Calculated properties

- CuInGeSe4 (I-4, tetragonal): r²SCAN+rVV10 dE_g/dP 18.1 meV/GPa, computed change in band gap per unit volumetric strain -0.72 eV, computed direct-gap volume deformation potential aV -0.72 eV, K 40.0 GPa
- InPS4 (P21/c, monoclinic): r²SCAN+rVV10 dE_g/dP -29.2 meV/GPa, computed change in band gap per unit volumetric strain 0.45 eV, computed direct-gap volume deformation potential aV 0.45 eV, K 15.6 GPa
- Li3YI6 (C2): r²SCAN+rVV10 dE_g/dP -144 meV/GPa, computed change in band gap per unit volumetric strain 2.36 eV, computed direct-gap volume deformation potential aV 1.82 eV, K 16.4 GPa
- SrMn(PO4)2 (P-3): r²SCAN+U dE_g/dP 22.2 meV/GPa, computed change in band gap per unit volumetric strain -1.43 eV, computed direct-gap volume deformation potential aV -1.67 eV, log-log slope of magnetic moment versus volume 0.16, K 64.4 GPa